First-principles data

LaPd4Cu2Al (R-3m) / r2SCAN / distance to the convex hull: 104 meV atom⁻¹ / E_coh per atom: 4.53 eV atom⁻¹ / DOS(EF): 0.43 per eV per atom / Sommerfeld parameter γ from the bare DOS at EF: 8.16 mJ/(mol K²) / density: 8.98 g/cc
La2Ir4Ga3Sb (P-4m2) / r2SCAN / distance to the convex hull: 44 meV atom⁻¹ / E_coh per atom: 5.54 eV atom⁻¹ / DOS(EF): 0.43 per eV per atom / Sommerfeld parameter γ from the bare DOS at EF: 10.2 mJ/(mol K²) / density: 11.64 g/cc / formation energy with SOC: -0.786 eV atom⁻¹
SrNi2Al3 (Cmcm) / r2SCAN / distance to the convex hull: 15 meV atom⁻¹ / E_coh per atom: 4.17 eV atom⁻¹ / DOS(EF): 0.44 per eV per atom / Sommerfeld parameter γ from the bare DOS at EF: 6.18 mJ/(mol K²) / density: 4.58 g/cc
YRh6As4 (P-6m2) / r2SCAN / distance to the convex hull: 6 meV atom⁻¹ / E_coh per atom: 5.14 eV atom⁻¹ / DOS(EF): 0.49 per eV per atom / Sommerfeld parameter γ from the bare DOS at EF: 12.6 mJ/(mol K²) / density: 9.77 g/cc
Pd2ZnAl3 (P4/mmm) / r2SCAN / distance to the convex hull: 83 meV atom⁻¹ / E_coh per atom: 3.99 eV atom⁻¹ / DOS(EF): 0.18 per eV per atom / Sommerfeld parameter γ from the bare DOS at EF: 2.52 mJ/(mol K²) / density: 6.89 g/cc
LaTiGe3 (P6_3/mmc) / r2SCAN / distance to the convex hull: 0.0 meV atom⁻¹ / E_coh per atom: 4.83 eV atom⁻¹ / DOS(EF): 0.25 per eV per atom / Sommerfeld parameter γ from the bare DOS at EF: 2.95 mJ/(mol K²) / density: 6.58 g/cc
Hf6C (P-31m) / r2SCAN / distance to the convex hull: 51 meV atom⁻¹ / E_coh per atom: 6.82 eV atom⁻¹ / DOS(EF): 0.53 per eV per atom / Sommerfeld parameter γ from the bare DOS at EF: 8.68 mJ/(mol K²) / density: 12.74 g/cc / formation energy with SOC: -0.283 eV atom⁻¹
Nb3V8Sb (P3m1) / r2SCAN / distance to the convex hull: 90 meV atom⁻¹ / E_coh per atom: 4.98 eV atom⁻¹ / DOS(EF): 1.07 per eV per atom / Sommerfeld parameter γ from the bare DOS at EF: 30.2 mJ/(mol K²) / density: 7.39 g/cc / formation energy with SOC: -0.047 eV atom⁻¹
Ti4IrBi2 (I4/mcm) / r2SCAN / distance to the convex hull: 0.0 meV atom⁻¹ / E_coh per atom: 4.82 eV atom⁻¹ / DOS(EF): 0.37 per eV per atom / Sommerfeld parameter γ from the bare DOS at EF: 6.16 mJ/(mol K²) / density: 9.26 g/cc / formation energy with SOC: -0.452 eV atom⁻¹
Pd3Se2 (C2/c) / r2SCAN / distance to the convex hull: 83 meV atom⁻¹ / E_coh per atom: 3.72 eV atom⁻¹ / DOS(EF): 0.70 per eV per atom / Sommerfeld parameter γ from the bare DOS at EF: 8.20 mJ/(mol K²) / density: 9.05 g/cc
CaMg2Ga4 (C2/c) / r2SCAN / distance to the convex hull: 38 meV atom⁻¹ / E_coh per atom: 2.73 eV atom⁻¹ / DOS(EF): 0.32 per eV per atom / Sommerfeld parameter γ from the bare DOS at EF: 5.18 mJ/(mol K²) / density: 4.20 g/cc
Zr2TiNi2Pd2As4 (Pm) / r2SCAN / distance to the convex hull: 50 meV atom⁻¹ / E_coh per atom: 4.92 eV atom⁻¹ / DOS(EF): 0.21 per eV per atom / Sommerfeld parameter γ from the bare DOS at EF: 5.5 mJ/(mol K²) / density: 7.81 g/cc
Y6Pd5Zn (Cmmm) / r2SCAN / distance to the convex hull: 34 meV atom⁻¹ / E_coh per atom: 4.69 eV atom⁻¹ / DOS(EF): 0.64 per eV per atom / Sommerfeld parameter γ from the bare DOS at EF: 18.1 mJ/(mol K²) / density: 7.24 g/cc
YPt2Zn3 (Immm) / r2SCAN / distance to the convex hull: 108 meV atom⁻¹ / E_coh per atom: 4.01 eV atom⁻¹ / DOS(EF): 0.33 per eV per atom / Sommerfeld parameter γ from the bare DOS at EF: 4.68 mJ/(mol K²) / density: 10.53 g/cc / formation energy with SOC: -0.675 eV atom⁻¹
Mg8IrGa2 (C2/m) / r2SCAN / distance to the convex hull: 33 meV atom⁻¹ / E_coh per atom: 2.61 eV atom⁻¹ / DOS(EF): 0.30 per eV per atom / Sommerfeld parameter γ from the bare DOS at EF: 7.8 mJ/(mol K²) / density: 4.10 g/cc / formation energy with SOC: -0.197 eV atom⁻¹
Sr2IrAuN (P4/mmm) / r2SCAN / distance to the convex hull: 0.0 meV atom⁻¹ / E_coh per atom: 4.57 eV atom⁻¹ / DOS(EF): 0.36 per eV per atom / Sommerfeld parameter γ from the bare DOS at EF: 4.30 mJ/(mol K²) / density: 8.70 g/cc / formation energy with SOC: -0.776 eV atom⁻¹